## WIr₈ (I4/mmm)
PET-OMat-S (machine-learned potential) results
unit-cell volume (18 atoms): 264.2 Å³
volume per atom: 14.68 Å³

## SnS2 (P-31c)
r2SCAN+rVV10 results
volume of the unit cell: 1900 Å³
number of formula units Z: 26
volume per atom: 24.36 Å³

## PdPtCl₆ (R3̄)
SG4 results
unit cell volume (hexagonal axes): 499.7 Å³
number of atoms in the cell: 24
volume per atom: 20.82 Å³

## TcCo₂Pd₂ (P6₃/mmc)
r2SCAN results
unit cell volume (10 atoms): 133.2 Å³
volume per atom: 13.32 Å³

## Ta2PtCu3 (R-3m)
r2SCAN results
unit cell volume (hexagonal axes, 18 atoms): 254.6 Å³
volume per atom: 14.14 Å³

## Ga₂PAs (P3m1)
LDA results
unit cell volume: 168.5 Å³
number of atoms in the cell: 8

## antiperovskite rubidium auride oxide (Pm3̄m)
PBEsol results
unit cell volume (Z = 1): 164.2 Å³

## yttrium manganate (R3̄c)
PBE results
unit cell volume (hexagonal axes): 341.2 Å³
number of formula units Z: 6

## Mg₈Pt₄Pd₂ZnAu (P2/m)
r2SCAN results
cell volume: 254.9 Å³
number of atoms in the cell: 16
volume per atom: 15.93 Å³

## MgBeCd₄Se₂Te₄ (C2)
PBEsol results
unit cell volume: 706.7 Å³
number of atoms in the cell: 24

## Gd₂SCl₄ (C2/c)
r2SCAN results
cell volume V (Z = 4): 668.9 Å³

## Tl2S (P31m)
vdW-DF-cx results
unit cell volume: 257.4 Å³
number of formula units Z: 3

## Na2InPb (F-43m)
PET-OMAD-S (machine-learned potential) results
volume of the conventional unit cell (16 atoms): 434.5 Å³

## Hf₂ZrNbN₄ (P4mm)
PBEsol results
volume of the unit cell (8 atoms): 90.31 Å³

## W₃TiS₇Te (P3m1)
r2SCAN+D3(BJ) results
unit cell volume (Z = 1): 228.1 Å³
volume per atom: 19.01 Å³

## Hf₃Si₂ (P4/mbm)
optB88-vdW results
unit-cell volume (10 atoms): 180.6 Å³
volume per atom: 18.06 Å³

## W₃O₅Se₄ (Amm2)
rev-vdW-DF2 results
volume of the conventional unit cell (Z = 2): 537.1 Å³

## BaRuCoAs₂ (I4̄m2)
BEEF-vdW results
unit cell volume (Z = 2): 209.7 Å³

## half-Heusler hafnium nickel stannide (F4̄3m)
optB86b-vdW results
unit cell volume: 223.6 Å³
number of atoms in the cell: 12
volume per atom: 18.63 Å³

## ZnCdO₂ (P4/mmm)
PBEsol results
conventional cell volume: 46.42 Å³
number of atoms in the cell: 4

## Mg₃Al₂O₆ (R3m)
PET-MAD-S 1.6 (machine-learned potential) results
unit-cell volume (hexagonal axes, Z = 3): 344.9 Å³

## W₄S₃Se₅ (Pm)
MACE-MPA-0+D3(BJ) (machine-learned potential) results
volume of the conventional unit cell: 237.1 Å³
number of formula units Z: 1

## sodium hexafluorotantalate (Fm3̄m)
HSE06 results
unit cell volume: 595.0 Å³
number of formula units Z: 4

## PS (C2/c)
HSE06+D3 results
unit cell volume: 794.2 Å³
number of atoms in the cell: 32

## PdAu₅Zn₆ (Cmmm)
r2SCAN results
unit cell volume: 367.9 Å³
number of atoms in the cell: 24
volume per atom: 15.33 Å³

## cubic perovskite SrTaO₃
BLYP results
conventional cell volume (5 atoms): 69.30 Å³
volume per atom: 13.86 Å³

## C₂₃H₁₁F₅Te₂S₂ (P1̄)
HSE06+D3(BJ) results
unit cell volume: 1064 Å³
number of atoms in the cell: 86

## cuprous tetrachloroaluminate (I4̄)
r2SCAN+D3(BJ)+SOC results
cell volume V: 282.2 Å³
number of atoms in the cell: 12
volume per atom: 23.52 Å³

## uranium diantimonide (P4/nmm)
PBEsol results
remark: not the ground state
conventional cell volume: 153.9 Å³
number of formula units Z: 2
volume per atom: 25.65 Å³

## La5Si3 (I4/mcm)
PBEsol results
conventional cell volume: 853.3 Å³
number of formula units Z: 4

## LiTaMoO6 (P21/c)
r2SCAN results
unit cell volume (Z = 4): 388.8 Å³

## BaCaAu₂ (P4/mmm)
PBEsol results
unit cell volume: 104.6 Å³
number of formula units Z: 1